Y$_6$Sb$_3$PSe$_2$ [C2/m]
functional: r²SCAN+rVV10
formation energy: -1.7 eV/atom

Cs$_2$RbKV$_2$O$_7$ [C2/m]
functional: r2SCAN
calculated least direct gap: 4.02 eV

C [Fd-3m], zinc interstitial defect (Zn$_{\mathrm{i}}$)
functional: r²SCAN with HSE06 band edges
emission width at 300 K (hole capture at charge 0): 0.35 eV

tetragonal Mo$_2$B, biaxially strained by -0.5% in the (001) plane
functional: PET-OMat-S (machine-learned potential)
energy relative to the unstrained cell: 0.734 meV/atom
mean in-plane stress, positive in tension: -1.988 GPa

Li$_2$PbNpBr$_8$ [P-1]
functional: r²SCAN+rVV10
energy above hull: 45 meV/atom
cohesive energy: 3.42 eV/atom
density: 4.84 g/cm³
formation energy with spin-orbit coupling: -1.463 eV/atom

C$_{21}$H$_{44}$LiN$_3$Si$_2$ [P1]
functional: r²SCAN+rVV10
formation energy: -0.2 eV/atom

BaMg2RuGa [P4/mmm]
functional: r2SCAN
plasma frequency: 3.65 eV
rms Fermi velocity: 5.58 ×10⁵ m/s
resistivity times mean free path: 22.5 ×10⁻¹⁶ Ω m²
lowest plasma frequency: 3.28 eV
highest plasma frequency: 4.30 eV
resistivity times mean free path along best axis: 16.5 ×10⁻¹⁶ Ω m²

Ta$_3$RuN$_4$ [P-6m2]
functional: PET-MAD-S 1.6 (machine-learned potential)
lowest optical phonon at the zone centre (negative if imaginary): -256.1 cm⁻¹

RbGd$_2$CuS$_4$ [Cmcm]
functional: Boltzmann equation in the hybrid HSE06
share of the lattice thermal conductivity that is tunnelling between modes at 300 K by the Boltzmann equation in HSE06: 5.76 %
mean width of the phonons, as a share of their frequency, at 300 K by the Boltzmann equation in HSE06: 2.17 %

Zr$_2$PtSb$_4$ [P-4m2]
functional: r²SCAN+rVV10
volume: 23 Å³/atom

BaIrAuSb$_2$ [P4/nmm], 193Ir Mössbauer spectrum
functional: r²SCAN+rVV10
isomer shift against Ir metal (Ir): -0.05 mm/s

SrMg$_4$Au [Pmma]
functional: r2SCAN
reflectance (450 nm): 74 %
reflectance (550 nm): 73 %
reflectance (633 nm): 72 %
reflectance (650 nm): 73 %